We ran r2SCAN with the gap of HSE06, with independent particles on Ta2VO6 (P42/mnm) and found that its film's extinction coefficient k at 248 nm is 0.10 and its film's refractive index n at 248 nm is 2.47.